Computed values

At the DFT (r2SCAN) level, LaO6OsSr2 [P2_1/c] shows an E_f of -2.65 eV per atom. At the Meep, on r²SCAN level, B3Re7 [P6_3mc] (gap: HSE06) shows a best focus (BF) difference between two pitches on the photomask of 5.9 nm and a dense-line contrast of the mask of 94.0 %. At the r²SCAN + spin-orbit coupling level, electron transport in C4IrSc3 [C2/m] (remark: The undoped crystal's own electrons and holes change the coefficient by 10 μV/K or more up to 10²¹ per cm³ at 300 K, up to 10²¹ at 600 K and up to 10²¹ at 900 K, and the second set's often at heavier doping and lower temperature too. Those values, of which some even have their sign reversed, hang on the overlap, and on giving electrons and holes the same relaxation time. r2SCAN can close a real gap) shows a thermopower at 900 K for a doping level of 1e+18 cm⁻³ of 18 μV/K, a thermopower at 900 K for a doping level of 1e+19 cm⁻³ of 18 μV/K, a thermopower at 900 K for a doping level of 1e+20 cm⁻³ of 16 μV/K and a thermopower at 900 K for a doping level of 1e+21 cm⁻³ of -7 μV/K. According to r²SCAN+rVV10, Cs2Ag2Ni(SCN)6·2H2O [P2_1/c] has an electron effective mass at 4° from the normal to the ab plane of 28 m₀. According to DFT (r2SCAN), Zr5Mn4Cu [P4/mmm] has a maximum spin moment within an atomic sphere of 3.70 Bohr magnetons. At the DFT (r2SCAN) level, Co4InSn6 [I-42m] shows a Re ε_r at 633 nm wavelength of 13 and an imaginary part of the dielectric function at 633 nm of 20. At the DFT (r2SCAN) level, BaO8SiV2 [P-3] shows an electronic dielectric constant of 3.60, an ionic dielectric constant of 6.78, an index of refraction (n) of 1.90, a Δn of 0.056, an optical reflectivity at photon energies below E_g of 0.096 and an α_el of 18.4 Å³ per formula unit. According to DFT (r2SCAN), the point defect V_N⁰ in LiN4ScZr2 [R-3m] (N-rich growth conditions) has an energy of formation of 3.51 eV. At the DFT (r2SCAN) level, La6InAl [P4/mmm] shows a magnetization M of 0.14 μB per atom. According to r²SCAN+rVV10, 1T-CCl2Gd2 (at 600 kelvin) has an intragrain lattice thermal conductivity along a for a grain size of 100 nm of 3.1 W/m-K, a κ_L along b in a single 100 nm grain of 3.1 W/m-K and a κ_L along c in a single 100 nm grain of 0.39 W/m-K. At the hybrid DFT (HSE06) level, CuMg30O32Zn [P4/mmm] shows a maximum absolute local magnetic moment on Cu (atomic-sphere integration) of 0.76 Bohr magnetons. According to DFT (r2SCAN), Mn2Se4W [P1] has an orbital-resolved DOS at E_F for W 5d (eV⁻¹ per W atom) of 0.40, an orbital-resolved DOS at E_F for Mn 3d (eV⁻¹ per Mn atom) of 0.30 and an orbital-resolved DOS at E_F for Se 4p (eV⁻¹ per Se atom) of 0.16. At the DFT (r2SCAN) level, Ba3Si4 [P42/mnm] shows a ⟨V_Bader⟩(Ba) of 30.4 Å^3 and a ⟨V_Bader⟩(Si) of 32.1 Å^3. According to phonons at Γ and the response to a field (r²SCAN), As2CaZn2 [P-3m1] (temperature: 600, bands: hse06, carriers: electrons, doping: 19) has a static dielectric constant used in AMSET of 18.9 and an effective polar optical phonon energy ħω_po of 30 meV. According to r²SCAN + spin-orbit coupling, lead fluoroiodide [P4/nmm] has an intrinsic S_aa(900 K) of -700 μV/K and an intrinsic c-axis thermopower at 900 K of -626 μV/K. According to r²SCAN+rVV10 with HSE06 band edges, Ti5Si3(0001) on top of hexagonal BN(0001) (remark: this method failed a lab check: a barrier's change between two metals on one substrate) has a Φ_Bn of 1.27 eV and a Φ_Bp of 4.25 eV. At the r²SCAN shifted to the HSE06 gap level, AgLiO4Sr2 [P4/mmm] shows an ordinary refractive index at 589 nm of 2.41 and a RI at 589 nm (along c) of 1.88. According to TPSS, BaH2O7Br2 [C2/c] has a calculated largest E_g near the Fermi energy of 4.546 eV and a calculated highest occupied to lowest unoccupied eigenvalue gap of 4.546 eV. At the DFT (r2SCAN) level, a disordered solid solution of Sc2.5Hf2.5Ge4 [Pnma] shows a V/N of 19.1 Å^3/atom. At the DFT (PBEsol) level, Mg4SeTe3 [R3m] shows a lowest optical phonon frequency at Γ (imaginary shown as negative) of 29.05 cm⁻¹, a lattice contribution to the thermal conductivity normal to the c axis at 300 K of 6.880 W/m-K and a lattice thermal conductivity in the c direction at 300 K of 5.463 W/m-K. According to DFT (PBEsol), MgGeAsP [I212121] has a V/N of 23.3 Å^3/atom. At the r²SCAN+U level, CoMgO2 [P2_1/m] (at 300 kelvin) shows a phonon frequency at which cumulative κ_lat reaches 50% of the total of 92 cm⁻¹ and a phonon frequency at which cumulative κ_lat reaches 90% of the total of 299 cm⁻¹. According to r²SCAN+U, CeCu2F8Rb [I422] has a shortest Cu–F distance of 1.90 Å, a shortest Ce–F distance of 2.38 Å and a shortest Rb–F distance of 2.78 Å. According to r²SCAN+rVV10, CeSe6Tl3Y2 [C2/m] has a conduction-band effective mass of 7.10 m₀. At the DFT (r2SCAN) level, AuMg2Pd5 [Pbam] shows an interband ε_2 averaged over 800–2500 nm of 25. At the DFT (PBEsol) level, AsBaRu [P4/nmm] (biaxially strained by +2% in the (001) plane, cell otherwise fixed) shows a lowest optical phonon frequency at Γ (imaginary shown as negative) of 63.59 cm⁻¹. At the DFT (r2SCAN) level, LaNi3Y6 [Cmc2_1] shows a shortest La–Ni distance of 2.56 Å and a shortest Y–Ni distance of 2.65 Å. According to DFT (r2SCAN), AuNNi3 [Cmmm] has an E_f of 0.00 eV per atom. According to r²SCAN + spin-orbit coupling, C5H4N2O2 [Pnma] has a SOC-induced valence-band spin splitting of 0.00 meV, a valence-band spin-splitting coefficient α of 0.00 eV Å, a conduction-band spin splitting of 0.00 meV and a SOC-induced spin-splitting parameter α (conduction band) of 0.00 eV Å. According to DFT (r2SCAN), the (100) surface plane of HfMoO4 [Cmmm] has a work function of 5.22 eV. At the DFT (r2SCAN) level, Ba2CuN2 [I4/mmm] shows a R(450 nm) of 18 %, a R(550 nm) of 16 %, a R(633 nm) of 15 % and a R(650 nm) of 15 %. According to DFT (r2SCAN), BiGeF5 [P1] (remark: signs depend on the cell's orientation) has a piezoelectric stress coefficient e21 of 0.20 C m⁻², a piezoelectric stress coefficient e22 of 0.09 C m⁻², a piezoelectric stress coefficient e23 of 0.07 C m⁻², a piezoelectric stress coefficient e24 of 0.07 C m⁻², a piezoelectric stress coefficient e25 of -0.23 C m⁻² and a piezoelectric stress coefficient e26 of -0.97 C m⁻².